{"compound": "Mg₅Al₉", "space_group": "R3̄m, No. 166", "method": "DFT (r2SCAN)", "ε1 at 633 nm": -37, "imaginary dielectric function ε2(633 nm)": 26}